Computed values

We ran HSEsol on CuSb (P2₁/m) and found that its calculated energy gap is 0.00 eV.